Simulation summary

## MnCo<sub>2</sub>CuN in P4/mmm
r²SCAN+rVV10 results
cell volume (5 atoms): 53.47 Å³

## Fe<sub>3</sub>CoNi<sub>4</sub> in I4/mmm
r2SCAN results
unit cell volume: 176.0 Å³
number of atoms in the cell: 16
volume per atom: 11.00 Å³

## rocksalt titanium carbide in Fm-3m
PBE results
volume of the conventional unit cell (8 atoms): 81.42 Å³

## TaNbMo<sub>2</sub>S<sub>8</sub> in Pm
r²SCAN+D3(BJ) results
unit cell volume: 222.1 Å³
number of formula units Z: 1
volume per atom: 18.51 Å³